First-principles data

When BaCaMgAsP in Cmc21 is calculated with r2SCAN with spin–orbit coupling (remark: The undoped crystal's own electrons and holes change the coefficient by 10 μV/K or more up to 10¹⁸ per cm³ at 900 K, and the second set's often at heavier doping and lower temperature too. Those values hang on the gap, and on giving electrons and holes the same relaxation time. r2SCAN usually makes a gap too narrow. HSE06 gives these bands a gap of 1.29 eV), the thermopower S (undoped, T = 600 K) is -210 uV/K and the thermopower S (undoped, T = 900 K) is -174 uV/K.